Computed values

[MACE-MPA-0 (machine-learned potential)] BaPt3Ag2 in P6/mmm: lowest q = 0 optical phonon frequency ν_opt (minus sign if imaginary) = 55.52 cm⁻¹
[r2SCAN] Ta2Fe3Rh in P63/mmc: orbital-resolved DOS at E_F for Ta 5d (eV⁻¹ per Ta atom) = 1.15, orbital-resolved DOS at E_F for Fe 3d (eV⁻¹ per Fe atom) = 0.61, orbital-resolved DOS at E_F for Rh 4d (eV⁻¹ per Rh atom) = 0.65
[r2SCAN] AgMnSnSe4 in Imma: principal component of the electric field gradient at the silver site = -3.10 ×10²¹ V/m², EFG asymmetry parameter η at the Ag site = 0.48, principal component of the electric field gradient at the manganese site = 0.70 ×10²¹ V/m², EFG asymmetry parameter η at the Mn site = 0.85, magnitude of the Mn quadrupole coupling constant = 5.58 MHz, Mn NQR frequency ν_NQR (highest line) = 1.51 MHz
[r2SCAN] SrSeO4 in I41/a, -1.5% biaxial strain in the (001) plane: a = 5.158 Å, c lattice constant = 12.35 Å, calculated density = 4.661 g/cc, mean NN distance = 1.798 Å, min. Se–1NN distance = 1.644 Å, first-shell Se bond distance (max.) = 1.644 Å; vs experimental value: unstrained SrSeO4 (monoclinic, P21/c): density 4.23 g/cm³
[LAK] MgZr2Rh in P4mm, under 6 GPa: average DOS within approximately ±0.2 eV of the Fermi level = 0.451 states/eV per atom, average band velocity magnitude at E_F = 4.222 10⁵ m/s
[rVV10] SnPt2S2Se4 in C2: lowest q = 0 optical phonon frequency ν_opt (minus sign if imaginary) = 65.72 cm⁻¹
[r²SCAN+D3(BJ)] SiP in R-3m, +2% biaxial strain in the (0001) plane, other dimensions held: ΔE vs. the undeformed cell = 10.72 meV/atom, avg. in-plane stress (+ = tension) = 4.139 GPa
[r2SCAN] (010)-oriented ScMn2B surface in Cmcm: surface energy per unit area = 1.92 J m⁻²
[r²SCAN+rVV10] C5H6O4Zn in P2/c: occupation n_3d per Zn atom = 9.9, occupied Zn 3d band center relative to the valence band maximum = -3.83 eV, occupation n_1s per H atom = 0.7, occupied H 1s band center relative to the valence band maximum = -3.95 eV, occupation n_2p per C atom = 2.5, occupied C 2p band center relative to the valence band maximum = -4.22 eV
[r²SCAN+rVV10 with HSE06 band edges] cubic ZnS(110) grown on rhombohedral Bi2Te2S(0001): valence-band offset (film minus the substrate) = -1.26 eV, conduction-band offset (film minus the substrate) = 1.91 eV
[r2SCAN] Mg12RhCu6 in Im-3: EFG asymmetry parameter η at the Cu site = 0.94, magnitude of the Cu quadrupole coupling constant = 7.27 MHz, Cu NQR frequency ν_NQR (highest line) = 4.14 MHz
[r²SCAN with HSE06 band edges] Bi3InMo2O12 in C2/c, V(O) center, at (0.1, 0.04, 0.72), Wyckoff 8f, defect E_form minimized over allowed chemical potentials (remark: further charges may be stable): E_f(q = +2, E_F = E_VBM) = -3.92 eV, E_f(q = 0, E_F = E_VBM) = 2.53 eV
[r²SCAN+rVV10] Fr3KPo2 in P-4m2: mean atomic volume = 60.8 Å^3/atom
[r²SCAN+U+rVV10] CdMoTeO6 in P-421m: bulk modulus K = 68 GPa
[r2SCAN] GdNpPO in Pmc21: principal component of the electric field gradient at the oxygen site = 1.58 ×10²¹ V/m², EFG asymmetry parameter η at the O site = 0.46, magnitude of the O quadrupole coupling constant = 0.976 MHz, O NQR frequency ν_NQR (highest line) = 0.282 MHz
[r²SCAN+U] scheelite-type sodium cerium double molybdate in I-4: energy separation to the next valence band of the same spin = 2.63 eV, separation of the valence-band edges of the two spin channels = 2.64 eV